We ran r2SCAN+U on KGeWO5 (C2/c) and found that its W 5d orbital occupancy per atom is 3.2, its occupied W 5d band center relative to the valence band maximum is -5.16 eV, its O 2p orbital occupancy per atom is 5.0 and its occupied O 2p band center relative to the valence band maximum is -4.28 eV.
When Pd3Sn on GaSb(110) is calculated with r2SCAN, the specific interfacial energy is 0.17 J m⁻².
When Li2MgPb (Fm-3m) is calculated with r2SCAN, the calculated E_g^SOC is 0.00 eV.
We ran r2SCAN+U on Ba2Ti6O13 (20-1) (C2/m) (top layer O, then O and Ba) and found that its surface energy γ is 0.8 J m⁻².
We ran r2SCAN on LaScGa2 (P4/mmm) and found that its ΔE_f is -0.6 eV atom⁻¹.
We ran PBEsol on BaCu2GeS3Se (P1) (under biaxial strain of -2% in the (100) plane) and found that its V/N is 22 Å³/atom.
We ran r2SCAN on a substitutional boron impurity at the aluminum site next to a substitutional silicon impurity at the aluminum site (B(Al)–Si(Al)) in w-aluminum nitride and found that its (2+/+) level relative to the valence band maximum is -0.33 eV, its (+/0) level relative to the valence band maximum is 4.32 eV and its (0/−) level relative to the valence band maximum is 4.63 eV.
In experiments on unstrained Cu2ZnSnSe4 (I-4), the thermal conductivity is 3.2 W/(m K). We ran r2SCAN on kesterite Cu2ZnSnSe4 (I-4) (-2% uniaxial strain along [001]) and found that its minimum optical phonon frequency ω_min at the Γ point (imaginary modes negative) is 59.65 cm⁻¹, its isotropic average of the lattice thermal conductivity tensor at 300 K is 6.949 W/mK, its in-plane (⊥ c) lattice thermal conductivity at 300 K is 6.889 W/mK, its lattice thermal conductivity in the c direction at 300 K is 7.067 W/mK and its directionally averaged lattice thermal conductivity at 300 K without isotope scattering is 7.019 W/mK.
We ran r2SCAN on Sr2Zn4GaSi3 (P-4m2) and found that its intraband plasma frequency is 4.42 eV, its Fermi velocity v_F (rms) is 8.05 ×10⁵ m/s, its resistivity–mean free path product (ρλ) is 22.7 ×10⁻¹⁶ Ω m², its minimum plasma frequency is 1.59 eV, its largest intraband plasma frequency is 5.30 eV and its ρλ product along the best axis is 16.3 ×10⁻¹⁶ Ω m².
In experiments on Li (Im-3m), the C44 is 8.8 GPa (A2, single crystal, 298 K, adiabatic). When Li (Im-3m) is calculated with LAK (remark: from a calculation that gave no moduli), the elastic stiffness c44 is 11.2 GPa and the elastic stiffness c66 is 11.2 GPa.
When P-4m2 HgCdTe2(100) [zincblende (110)] covered by P-4m2 InGaSb2(100) [zincblende (110)], lattice match 3 is calculated with r2SCAN+rVV10 with dielectric-dependent hybrid r2SCAN band edges (remark: not checked against measurements), the valence band offset of InGaSb2 with respect to HgCdTe2 is 0.56 eV and the conduction band offset of InGaSb2 with respect to HgCdTe2 is 0.12 eV.
We ran r2SCAN+rVV10 on RaPrCuS3 (101) (Pnma) and found that its surface energy γ is 0.9 J m⁻².